{"formula": "Na2CoO3", "sg": "Fddd", "xc": "r2SCAN+U", "mass per unit volume [g/cm3]": 4.27, "ΔE vs. competing phases [meV/atom]": 51}
{"formula": "BeCuMg", "sg": "Imma, No. 74", "xc": "DFT (PBE)", "mass per unit volume [g/cm3]": 4.14, "ΔE vs. competing phases [meV/atom]": 36, "cohesion energy [eV atom⁻¹]": 3.01, "D(EF) [per eV per atom]": 0.28}
{"formula": "CrVB2O6", "sg": "R-3, No. 148", "xc": "r2SCAN+U", "mass per unit volume [g/cm3]": 4.14, "ΔE vs. competing phases [meV/atom]": -2}
{"formula": "Ir2ZrThSb2", "sg": "Pmn21, No. 31", "xc": "r2SCAN+D4", "mass per unit volume [g/cm3]": 11.38}
{"formula": "rhombohedral perovskite CrLaO3", "xc": "r2SCAN meta-GGA", "mass per unit volume [g/cm3]": 6.78, "ΔE vs. competing phases [meV/atom]": -126, "cohesion energy [eV atom⁻¹]": 6.37, "measured": "CrLaO3 (perovskite, Pnma): density = 6.74 g/cm³"}
{"formula": "BiPd2Tb", "sg": "Fm-3m, No. 225", "xc": "r2SCAN meta-GGA", "mass per unit volume [g/cm3]": 11.76, "ΔE vs. competing phases [meV/atom]": 111, "D(EF) [per eV per atom]": 0.27}
{"formula": "Ni2Mo2ZrB4", "sg": "Immm, No. 71", "xc": "r2SCAN meta-GGA", "mass per unit volume [g/cm3]": 7.91, "ΔE vs. competing phases [meV/atom]": 141, "cohesion energy [eV atom⁻¹]": 6.18, "D(EF) [per eV per atom]": 0.43}
{"formula": "W4Cr", "sg": "I4/m", "xc": "r2SCAN meta-GGA", "mass per unit volume [g/cm3]": 17.34, "ΔE vs. competing phases [meV/atom]": 104, "cohesion energy [eV atom⁻¹]": 6.97, "D(EF) [per eV per atom]": 0.46}
{"formula": "GaPbI5", "sg": "P4/n, No. 85", "xc": "r2SCAN+rVV10", "mass per unit volume [g/cm3]": 5.16, "ΔE vs. competing phases [meV/atom]": 31, "cohesion energy [eV atom⁻¹]": 2.51}
{"formula": "CoCa3O5", "sg": "P4/ncc, No. 130", "xc": "r2SCAN+U", "mass per unit volume [g/cm3]": 3.52, "ΔE vs. competing phases [meV/atom]": 86}
{"formula": "VNbCs2O6", "sg": "P21/m, No. 11", "xc": "r2SCAN+rVV10", "mass per unit volume [g/cm3]": 4.33, "ΔE vs. competing phases [meV/atom]": 74, "cohesion energy [eV atom⁻¹]": 5.66}
{"formula": "Au2NaKO4", "sg": "C2/m, No. 12", "xc": "r2SCAN+rVV10", "mass per unit volume [g/cm3]": 7.44, "ΔE vs. competing phases [meV/atom]": 25, "cohesion energy [eV atom⁻¹]": 3.54}
{"formula": "CsPdPO4", "sg": "I4/mcm", "xc": "r2SCAN+rVV10", "mass per unit volume [g/cm3]": 3.81, "ΔE vs. competing phases [meV/atom]": 89, "cohesion energy [eV atom⁻¹]": 4.75}
{"formula": "SnZr2O5", "sg": "P21/c, No. 14", "xc": "r2SCAN meta-GGA", "mass per unit volume [g/cm3]": 5.92, "cohesion energy [eV atom⁻¹]": 6.74}
{"formula": "SnGaCa", "sg": "P63/mmc, No. 194", "xc": "r2SCAN meta-GGA", "mass per unit volume [g/cm3]": 4.95, "ΔE vs. competing phases [meV/atom]": -21, "cohesion energy [eV atom⁻¹]": 3.32, "D(EF) [per eV per atom]": 0.10}
{"formula": "cubic perovskite MnPbO3", "xc": "r2SCAN+rVV10", "mass per unit volume [g/cm3]": 9.28, "ΔE vs. competing phases [meV/atom]": 97, "cohesion energy [eV atom⁻¹]": 4.73}
{"formula": "NaAsF6", "sg": "Fm-3m, No. 225", "xc": "r2SCAN meta-GGA", "mass per unit volume [g/cm3]": 2.74, "ΔE vs. competing phases [meV/atom]": 10, "cohesion energy [eV atom⁻¹]": 3.73}
{"formula": "BiPbO2Br", "sg": "Cmcm, No. 63", "xc": "vdW-DF3-opt2", "mass per unit volume [g/cm3]": 8.49, "ΔE vs. competing phases [meV/atom]": -64}
{"formula": "cubic MnRbF3", "xc": "r2SCAN meta-GGA", "mass per unit volume [g/cm3]": 4.32, "ΔE vs. competing phases [meV/atom]": -27, "cohesion energy [eV atom⁻¹]": 4.33, "measured": "density = 4.317 g/cm³ (cubic perovskite, 300 K, X-ray density)"}
{"formula": "AlInBi2Se5", "sg": "P3m1, No. 156", "xc": "optB86b-vdW", "mass per unit volume [g/cm3]": 6.59, "ΔE vs. competing phases [meV/atom]": 89}
{"formula": "KB6", "sg": "Pm-3m, No. 221", "xc": "r2SCAN meta-GGA", "mass per unit volume [g/cm3]": 2.32, "ΔE vs. competing phases [meV/atom]": -8, "cohesion energy [eV atom⁻¹]": 5.49, "D(EF) [per eV per atom]": 0.16, "measured": "density = 2.28 g/cm³ (cubic)"}
{"formula": "LiNi3C", "sg": "Pm-3m", "xc": "r2SCAN meta-GGA", "mass per unit volume [g/cm3]": 6.28, "ΔE vs. competing phases [meV/atom]": 36, "cohesion energy [eV atom⁻¹]": 4.66, "D(EF) [per eV per atom]": 0.67}
{"formula": "AcYS2", "sg": "R-3m, No. 166", "xc": "r2SCAN meta-GGA", "mass per unit volume [g/cm3]": 6.42, "ΔE vs. competing phases [meV/atom]": 16, "cohesion energy [eV atom⁻¹]": 5.65, "D(EF) [per eV per atom]": 0.39}
{"formula": "MnKP", "sg": "P4/nmm, No. 129", "xc": "r2SCAN+rVV10", "mass per unit volume [g/cm3]": 3.11, "ΔE vs. competing phases [meV/atom]": -137, "cohesion energy [eV atom⁻¹]": 3.34}